compound & system & method & metastable transition level (4+/3+) above Ev [eV] & metastable triple donor level (3+/2+) above Ev [eV] & metastable double donor level (2+/+) above Ev [eV] & metastable donor level (+/0) above Ev [eV] \\
\hline
baddeleyite-type hafnium oxide & S_O-Ti_Hf & r²SCAN & 1.69 & 0.38 & 1.71 & 0.80 \\